HgKSb (P6$_{3}$/mmc) | r2SCAN+rVV10 | magnetic moment per atom: 0.0 μB per atom
TiMn2O6 (P-31m), (10-10) surface, 4.1 Å film | PBEsol+U (remark: not the ground state) | magnetic moment per atom: 0.7 μB per atom
F$_{6}$GeNi (R$\bar{3}$) | r2SCAN+U | magnetic moment per atom: 0.0 μB per atom
Zr2CoCuSn2 (P-4m2) | r2SCAN | magnetic moment per atom: 0.0 μB per atom
Sn$_{3}$Zr$_{5}$ (P6$_{3}$/mcm) | PBEsol | magnetic moment per atom: 0.0 μB per atom
C$_{2}$TiW (P6$_{3}$/mmc) | PBEsol | magnetic moment per atom: 0.0 μB per atom
HfInTe (P4/nmm) | r2SCAN | magnetic moment per atom: 0.0 μB per atom
Au$_{5}$Cr (Cmmm), -1.5% equibiaxial strain in (001) | r2SCAN+rVV10 | magnetic moment per atom: 0.0 μB per atom
F$_{12}$Ta$_{2}$V (P$\bar{1}$) | r2SCAN+U+rVV10 | magnetic moment per atom: 0.2 μB per atom
Cd$_{2}$Gd (P6/mmm), (11$\bar{2}$0) surface plane, 7.4 Å thin film | r2SCAN | magnetic moment per atom: 2.8 μB per atom
AlCo$_{4}$Fe (C2/m) | r2SCAN | magnetic moment per atom: 1.6 μB per atom
Au$_{2}$F$_{8}$Mg (P2$_{1}$/c) | r2SCAN+rVV10 | magnetic moment per atom: 0.0 μB per atom